1. CsAcSeTe (No. 160), -1.6% uniaxial strain parallel to [0001]: PBEsol (remark: without LO-TO splitting) highest optical phonon frequency at Γ 128 1/cm
2. SbTaO4 (Cmc21): SevenNet-0+D3(BJ) (machine-learned potential) (remark: without LO-TO splitting) highest optical phonon frequency at Γ 857 1/cm
3. Mg₂Zn₂S₃Te (No. 38): r2SCAN (remark: without LO-TO splitting) highest optical phonon frequency at Γ 386 1/cm
4. MoAs₂ (No. 12), ε = +4.5% along [001], all other strain components zero: r2SCAN (remark: without LO-TO splitting) highest optical phonon frequency at Γ 284 1/cm
5. Y₂Ti₃O₉ (No. 62): r2SCAN (remark: without LO-TO splitting) highest optical phonon frequency at Γ 843 1/cm
6. Hf₂RhNi (No. 123): r2SCAN (remark: without LO-TO splitting) highest optical phonon frequency at Γ 170 1/cm
7. WTeSe (No. 164): r2SCAN+rVV10 (remark: without LO-TO splitting) highest optical phonon frequency at Γ 298 1/cm
8. VIrRhCo (No. 47): SevenNet-l3i5 (machine-learned potential) (remark: without LO-TO splitting) highest optical phonon frequency at Γ 242 1/cm